First-principles data

Crystal  Space group  Method  Remark  Result
Th4AgHg  No. 97  r²SCAN+rVV10  -  cell volume 339.6 Å³; number of formula units Z 2; volume per atom 28.30 Å³
CaGe4O4  No. 141  BEEF-vdW  doubtful: it relaxed to a cell whose proportions differ from the given one's by over 8%  cell volume (Z = 4) 874.5 Å³; volume per atom 24.29 Å³